Simulation summary

| formula | space group | method | minimum optical phonon frequency ω$_{min}$ at the Γ point (imaginary modes negative) [cm^-1] |
|---|---|---|---|
| ScNi$_{4}$In | Cmmm, orthorhombic | MACE-MPA-0 (machine-learned potential) | -42.88 |